r2SCAN+rVV10 predicts that Cs4Pd (space group Cmcm) (remark: the magnetic order is undecided) has a net magnetic moment μ of 0.1 Bohr magnetons per atom.